First-principles data

1. TaYbNa5P4 (Cc): r²SCAN mean Bader effective charge QB of Na 0.82 e, mean Bader effective charge QB of Yb 1.44 e, mean Bader effective charge QB of Ta 1.46 e, mean Bader effective charge QB of P -1.75 e
2. La2C3N6 (C2/m): HSE06 calculated Eg 3.80 eV